First-principles data

hexagonal Ga6HfSc2 (P6/mmm) by r2SCAN meta-GGA → CIE L* 77, a* 1, yellowness (b*) -2, C* 2
rhombohedral Hf4ScS8 (R-3m) by r2SCAN meta-GGA → CIE L* 46, a* 5, yellowness (b*) -25, C* 25
hexagonal SnAg (P6_3/mmc) by r2SCAN meta-GGA → CIE L* 94, a* -1, yellowness (b*) 3, C* 3
orthorhombic Bi4Au2Pt (Cmmm) by r²SCAN+rVV10 → CIE L* 80, a* 0.00, yellowness (b*) 1, C* 1
tetragonal LaBa3B24 (P4/mmm) by r2SCAN meta-GGA → CIE L* 60, a* -3, yellowness (b*) -2, C* 4
monoclinic Ga3Pt2Sc2Ge (Cm) by r2SCAN meta-GGA → CIE L* 78, a* 0.00, yellowness (b*) 3, C* 3
monoclinic PaAg2Tl3Se6 (C2/m) by r²SCAN+rVV10 → CIE L* 64, a* 6, yellowness (b*) 3, C* 6
monoclinic Au2PtBa2 (C2/m) by r2SCAN meta-GGA → CIE L* 69, a* 0.00, yellowness (b*) 2, C* 2